Simulation summary

YMnGe2 (Cmcm, #63) was studied in rMS-RPBEl (remark: not the ground state), where its total spin moment per formula unit equals 2.30 μB.

thenardite-type Cd2SiO4 was studied in r2SCAN+rVV10, where its total spin moment per formula unit equals 0.00 μB.